[HSE06 + spin-orbit coupling] bismuth copper oxysulfide (P4/nmm, #129): relaxation-time-normalized electrical conductivity of the undoped crystal parallel to the a axis at 600 K = 0.00093 ×10¹⁸ per Ω m s, relaxation-time-normalized electrical conductivity of the undoped crystal parallel to the a axis at 900 K = 0.041 ×10¹⁸ per Ω m s, intrinsic σ/τ along c at 600 K = 0.00037 ×10¹⁸ per Ω m s, intrinsic σ/τ along c at 900 K = 0.013 ×10¹⁸ per Ω m s
[r2SCAN] MgHfAu2 (Fm-3m): shear elastic modulus = 37.6 GPa, elastic modulus (E) = 103 GPa, Poisson ratio (ν) = 0.37, mass per unit volume = 13.5 g cm⁻³, inverse volume compressibility = 135 GPa, elastic anisotropy (universal index) = 1.1
[r2SCAN] La₂PdGe₂ (I4₁md, #109): mass per unit volume = 7.10 g cm⁻³, decomposition energy ΔE_d (compound minus competing phases) = 43 meV/atom, E_coh = 4.90 eV atom⁻¹, total DOS at the Fermi energy = 0.48 per eV per atom
[r2SCAN] Co2RhAl3 (P4/mmm): maximum integrated spin magnetization within an atomic sphere = 0.63 μB